First-principles data

Calculations on electron carriers in SrSe₂ (I4/mcm) with HSE06 + SOC yield a Seebeck coefficient α for a doping density of 1e+18/cm³ at 600 K of -675 μV K⁻¹, a Seebeck coefficient α for a doping density of 1e+19/cm³ at 600 K of -477 μV K⁻¹, a Seebeck coefficient α for a doping density of 1e+20/cm³ at 600 K of -285 μV K⁻¹ and a Seebeck coefficient α for a doping density of 1e+21/cm³ at 600 K of -129 μV K⁻¹.